DFT results

Compound & Symmetry & Case & Functional & Remark & Result \\
\hline
barium gallate & Cmc2$_1$, #36 & electron carriers & r2SCAN + SOC & - & highest power factor over relaxation time (300 K) 2.5 ×10¹⁰ W/(m K² s); highest power factor over relaxation time (600 K) 7.0 ×10¹⁰ W/(m K² s); highest power factor over relaxation time (900 K) 13 ×10¹⁰ W/(m K² s) \\
SrYCuTe3 & Cmcm & holes & HSE06 + SOC & - & highest power factor over relaxation time (300 K) 4.1 ×10¹⁰ W/(m K² s); highest power factor over relaxation time (600 K) 13 ×10¹⁰ W/(m K² s); highest power factor over relaxation time (900 K) 22 ×10¹⁰ W/(m K² s) \\
corundum-type gallium(III) oxide & - & electron carriers & r2SCAN + SOC & - & highest power factor over relaxation time (300 K) 2.1 ×10¹⁰ W/(m K² s); highest power factor over relaxation time (600 K) 5.8 ×10¹⁰ W/(m K² s); highest power factor over relaxation time (900 K) 10 ×10¹⁰ W/(m K² s) \\
Au$_2$BaS$_4$Si & I222, #23 & electron carriers & HSE06 + SOC & - & highest power factor over relaxation time (300 K) 2.7 ×10¹⁰ W/(m K² s); highest power factor over relaxation time (600 K) 9.4 ×10¹⁰ W/(m K² s); highest power factor over relaxation time (900 K) 18 ×10¹⁰ W/(m K² s) \\
Sr5Sn2P6 & Pbam & holes & HSE06 + SOC & - & highest power factor over relaxation time (300 K) 14 ×10¹⁰ W/(m K² s); highest power factor over relaxation time (600 K) 22 ×10¹⁰ W/(m K² s); highest power factor over relaxation time (900 K) 27 ×10¹⁰ W/(m K² s) \\
delta-tantalum oxynitride & - & electron carriers & r2SCAN + SOC & - & highest power factor over relaxation time (300 K) 4.3 ×10¹⁰ W/(m K² s); highest power factor over relaxation time (600 K) 12 ×10¹⁰ W/(m K² s); highest power factor over relaxation time (900 K) 20 ×10¹⁰ W/(m K² s) \\
zinc diphosphide & Pna2$_1$, #33 & p-type transport & HSE06 + SOC & - & highest power factor over relaxation time (300 K) 28 ×10¹⁰ W/(m K² s); highest power factor over relaxation time (600 K) 73 ×10¹⁰ W/(m K² s); highest power factor over relaxation time (900 K) 100 ×10¹⁰ W/(m K² s) \\
BaGeO$_6$Te & P-6c2, #188 & p-type transport & HSE06 + SOC & - & highest power factor over relaxation time (300 K) 14 ×10¹⁰ W/(m K² s); highest power factor over relaxation time (600 K) 22 ×10¹⁰ W/(m K² s); highest power factor over relaxation time (900 K) 23 ×10¹⁰ W/(m K² s) \\
calcium metavanadate & C2/m, #12 & p-type transport & HSE06 + SOC & - & highest power factor over relaxation time (300 K) 27 ×10¹⁰ W/(m K² s); highest power factor over relaxation time (600 K) 36 ×10¹⁰ W/(m K² s); highest power factor over relaxation time (900 K) 40 ×10¹⁰ W/(m K² s) \\
post-aragonite SrCO3 & Pmmn & holes & HSE06 + SOC & - & highest power factor over relaxation time (300 K) 12 ×10¹⁰ W/(m K² s); highest power factor over relaxation time (600 K) 32 ×10¹⁰ W/(m K² s); highest power factor over relaxation time (900 K) 47 ×10¹⁰ W/(m K² s) \\
MgCd4Se5 & I-4 & electrons & HSE06 + SOC & - & highest power factor over relaxation time (300 K) 1.5 ×10¹⁰ W/(m K² s); highest power factor over relaxation time (600 K) 4.1 ×10¹⁰ W/(m K² s); highest power factor over relaxation time (900 K) 7.4 ×10¹⁰ W/(m K² s) \\
ordered HgTe$_{0.75}$S$_{0.25}$ & P-4m2, #115 & p-type transport & r2SCAN + SOC & The undoped crystal's own electrons and holes change the coefficient by 10 μV/K or more up to 10¹⁹ per cm³ at 300 K, up to 10²⁰ at 600 K and up to 10²⁰ at 900 K, and the second set's often at heavier doping and lower temperature too. Those values, of which some even have their sign reversed, hang on the gap, and on giving electrons and holes the same relaxation time. r2SCAN usually makes a gap too narrow & highest power factor over relaxation time (with a coefficient of at least 100 microvolt per K, 900 K) 20 ×10¹⁰ W/(m K² s) \\
Hg2Cd2ZnSe5 & I-4m2 & electrons & r2SCAN + SOC & The undoped crystal's own electrons and holes change the coefficient by 10 μV/K or more up to 10¹⁸ per cm³ at 600 K and up to 10¹⁸ at 900 K, and the second set's often at heavier doping and lower temperature too. Those values hang on the gap, and on giving electrons and holes the same relaxation time. r2SCAN usually makes a gap too narrow. HSE06 gives these bands a gap of 0.68 eV & highest power factor over relaxation time (300 K) 0.75 ×10¹⁰ W/(m K² s); highest power factor over relaxation time (600 K) 2.2 ×10¹⁰ W/(m K² s); highest power factor over relaxation time (900 K) 4.1 ×10¹⁰ W/(m K² s) \\
CsAuF4 & Immm & electrons & HSE06 + SOC & - & highest power factor over relaxation time (300 K) 15 ×10¹⁰ W/(m K² s); highest power factor over relaxation time (600 K) 15 ×10¹⁰ W/(m K² s); highest power factor over relaxation time (900 K) 13 ×10¹⁰ W/(m K² s) \\
C$_6$H$_6$CuN$_5$ & Pmmn, #59 & electron carriers & r2SCAN + SOC & - & highest power factor over relaxation time (300 K) 9.6 ×10¹⁰ W/(m K² s); highest power factor over relaxation time (600 K) 21 ×10¹⁰ W/(m K² s); highest power factor over relaxation time (900 K) 27 ×10¹⁰ W/(m K² s) \\
R-niobium(V) oxide & - & electron carriers & r2SCAN + SOC & - & highest power factor over relaxation time (with a coefficient of at least 100 microvolt per K, 300 K) 4.4 ×10¹⁰ W/(m K² s); highest power factor over relaxation time (with a coefficient of at least 100 microvolt per K, 600 K) 13 ×10¹⁰ W/(m K² s) \\
TlTmS2 & R-3m & holes & DFT-HSE06 & - & highest power factor over relaxation time (300 K) 3.0 ×10¹⁰ W/(m K² s); highest power factor over relaxation time (600 K) 8.1 ×10¹⁰ W/(m K² s); highest power factor over relaxation time (900 K) 15 ×10¹⁰ W/(m K² s) \\
yttrium orthoaluminate & R-3c, #167 & p-type transport & r2SCAN + SOC & - & highest power factor over relaxation time (300 K) 20 ×10¹⁰ W/(m K² s); highest power factor over relaxation time (600 K) 48 ×10¹⁰ W/(m K² s); highest power factor over relaxation time (900 K) 65 ×10¹⁰ W/(m K² s) \\
F$_6$NaRb$_2$Rh & Fm-3m, #225 & electron carriers & r2SCAN + SOC & - & highest power factor over relaxation time (300 K) 14 ×10¹⁰ W/(m K² s); highest power factor over relaxation time (600 K) 21 ×10¹⁰ W/(m K² s); highest power factor over relaxation time (900 K) 21 ×10¹⁰ W/(m K² s) \\
La2CuSbS5 & Ima2 & electrons & HSE06 + SOC & - & highest power factor over relaxation time (300 K) 13 ×10¹⁰ W/(m K² s); highest power factor over relaxation time (600 K) 21 ×10¹⁰ W/(m K² s); highest power factor over relaxation time (900 K) 23 ×10¹⁰ W/(m K² s) \\
Al$_2$O$_6$Se & Pnnm, #58 & p-type transport & r2SCAN + SOC & - & highest power factor over relaxation time (300 K) 6.5 ×10¹⁰ W/(m K² s); highest power factor over relaxation time (600 K) 17 ×10¹⁰ W/(m K² s); highest power factor over relaxation time (900 K) 24 ×10¹⁰ W/(m K² s) \\
Ba3Te2Se & P-3m1 & holes & r2SCAN + SOC & - & highest power factor over relaxation time (300 K) 5.3 ×10¹⁰ W/(m K² s); highest power factor over relaxation time (600 K) 15 ×10¹⁰ W/(m K² s); highest power factor over relaxation time (900 K) 27 ×10¹⁰ W/(m K² s) \\
CsCl-type RhSc & - & electron carriers & r2SCAN + SOC & The undoped crystal's own electrons and holes change the coefficient by 10 μV/K or more up to 10²¹ per cm³ at 300 K, up to 10²¹ at 600 K and up to 10²¹ at 900 K, and the second set's often at heavier doping and lower temperature too. Those values hang on the overlap, and on giving electrons and holes the same relaxation time & highest power factor over relaxation time (300 K) 0.76 ×10¹⁰ W/(m K² s); highest power factor over relaxation time (600 K) 4.3 ×10¹⁰ W/(m K² s); highest power factor over relaxation time (900 K) 10 ×10¹⁰ W/(m K² s) \\
Bi$_2$CdSr & I4/mmm, #139 & electron carriers & HSE06 + SOC & - & highest power factor over relaxation time (300 K) 73 ×10¹⁰ W/(m K² s); highest power factor over relaxation time (600 K) 100 ×10¹⁰ W/(m K² s); highest power factor over relaxation time (900 K) 100 ×10¹⁰ W/(m K² s) \\
magnesium oxide & Fm-3m, #225 & electron carriers & r2SCAN + SOC & - & highest power factor over relaxation time (300 K) 2.5 ×10¹⁰ W/(m K² s); highest power factor over relaxation time (600 K) 7.0 ×10¹⁰ W/(m K² s); highest power factor over relaxation time (900 K) 13 ×10¹⁰ W/(m K² s) \\
Rb4OBr2 & I4/mmm & electrons & HSE06 + SOC & - & highest power factor over relaxation time (300 K) 2.6 ×10¹⁰ W/(m K² s); highest power factor over relaxation time (600 K) 7.3 ×10¹⁰ W/(m K² s); highest power factor over relaxation time (900 K) 13 ×10¹⁰ W/(m K² s) \\
Ruddlesden-Popper Sr2ZrO4 & I4/mmm & holes & r2SCAN + SOC & - & highest power factor over relaxation time (300 K) 15 ×10¹⁰ W/(m K² s); highest power factor over relaxation time (600 K) 32 ×10¹⁰ W/(m K² s); highest power factor over relaxation time (900 K) 40 ×10¹⁰ W/(m K² s) \\
SZO & Pnma, #62 & electron carriers & r2SCAN + SOC & - & highest power factor over relaxation time (300 K) 14 ×10¹⁰ W/(m K² s); highest power factor over relaxation time (600 K) 45 ×10¹⁰ W/(m K² s); highest power factor over relaxation time (900 K) 78 ×10¹⁰ W/(m K² s) \\
layered LCO & R-3m, #166 & electron carriers & HSE06 + SOC & - & highest power factor over relaxation time (300 K) 34 ×10¹⁰ W/(m K² s); highest power factor over relaxation time (600 K) 71 ×10¹⁰ W/(m K² s); highest power factor over relaxation time (900 K) 89 ×10¹⁰ W/(m K² s) \\
wurtzite BeTe & P63mc & electrons & r2SCAN + SOC & - & highest power factor over relaxation time (300 K) 44 ×10¹⁰ W/(m K² s); highest power factor over relaxation time (600 K) 120 ×10¹⁰ W/(m K² s); highest power factor over relaxation time (900 K) 190 ×10¹⁰ W/(m K² s) \\
Cd2Si2As3P & C2 & electrons & HSE06 + SOC & - & highest power factor over relaxation time (with a coefficient of at least 100 microvolt per K, 300 K) 3.5 ×10¹⁰ W/(m K² s); highest power factor over relaxation time (with a coefficient of at least 100 microvolt per K, 600 K) 48 ×10¹⁰ W/(m K² s) \\
AgBiF$_4$ & P4/mmm, #123 & p-type transport & HSE06 + SOC & The holes are so heavy that they may hop rather than move in bands, which the calculation assumes & highest power factor over relaxation time (300 K) 8.0 ×10¹⁰ W/(m K² s); highest power factor over relaxation time (600 K) 8.8 ×10¹⁰ W/(m K² s); highest power factor over relaxation time (900 K) 8.5 ×10¹⁰ W/(m K² s) \\